Calculations on Cd5PbSSe5 in R3 with PBEsol yield a lowest optical phonon frequency at Γ (imaginary shown as negative) of 24.55 cm⁻¹.
With r2SCAN, we obtain for orthoenstatite-type MgGeO3 (ε_biax = -2.25% in the (001) plane) a lowest optical phonon frequency at Γ (imaginary shown as negative) of 58.75 cm⁻¹.
Calculations on VMo3 in Fm-3m with optB86b-vdW yield a lowest optical phonon frequency at Γ (imaginary shown as negative) of 221.2 cm⁻¹, a power reflection coefficient at 589 nm of 61.85 %, a n(589 nm) of 3.981, an Im(ñ) at 589 nm of 4.115, a n(193 nm) of 0.664 and an Im(ñ) at 193 nm of 2.985.
With PBEsol, we obtain for CoAg3C6As6 in P-31m a lowest optical phonon frequency at Γ (imaginary shown as negative) of -61.65 cm⁻¹.
Calculations on Pb2ZnSe2Te in P-3m1 with PET-MAD-S 1.6 (machine-learned potential) yield a lowest optical phonon frequency at Γ (imaginary shown as negative) of -39.44 cm⁻¹.
With PET-OMat-S (machine-learned potential), we obtain for LuGa4AlP6 in P3m1 a lowest optical phonon frequency at Γ (imaginary shown as negative) of 12.18 cm⁻¹.
With HSE06, we obtain for Ni2AgGa2 in P-3m1 (at the lattice parameters of Pt2AgGa2) a lowest optical phonon frequency at Γ (imaginary shown as negative) of 84.24 cm⁻¹.
With r2SCAN, we obtain for TaWV4 in Cmmm a lowest optical phonon frequency at Γ (imaginary shown as negative) of 130.0 cm⁻¹.
Calculations on MgCdSnS3 in P3m1 (ε_biax = +1% in the (11-20) plane) with PET-OMat-S (machine-learned potential) yield a lowest optical phonon frequency at Γ (imaginary shown as negative) of 54.02 cm⁻¹.
Calculations on SrAg2PbCl6 in R-3 with PBEsol yield a lowest optical phonon frequency at Γ (imaginary shown as negative) of 36.73 cm⁻¹.
With PBEsol, we obtain for Pt2Mo-type VNi2 in Immm (+1.6% biaxial strain in the (010) plane) a lowest optical phonon frequency at Γ (imaginary shown as negative) of 196.5 cm⁻¹.
Calculations on AgHg2GaS4 in I-42m (ε_biax = +2% in the (001) plane) with LDA yield a lowest optical phonon frequency at Γ (imaginary shown as negative) of 28.18 cm⁻¹.